DFT results

* (100) perovskite sodium antimonate surface: r2SCAN specific surface energy 1.42 J m⁻²
* (100) ZrNi$_{4}$As$_{2}$ surface (space group P4$_{2}$/mnm), As-terminated, with Ni beneath: r2SCAN specific surface energy 1.92 J m⁻²
* InMnF3 (space group Ama2), (010) surface, 13.5 Å film: HSE06 (remark: not the ground state; doubtful: it includes the strain energy of another functional's geometry) specific surface energy 0.11 J m⁻²
* (100) CdCr$_{2}$S$_{3}$ surface (space group Cc): r2SCAN specific surface energy 0.49 J m⁻²
* (10$\bar{1}$0) delta-Pd$_{2}$Al$_{3}$ surface: r2SCAN specific surface energy 1.57 J m⁻²
* CaPtSi (space group P213), (520) surface: r2SCAN specific surface energy 1.29 J m⁻²
* Ag4(SO4)Te (space group P213), (210) surface: r2SCAN specific surface energy 0.42 J m⁻²
* DyPtAu (space group Pnma), (102) surface: r2SCAN specific surface energy 1.30 J m⁻²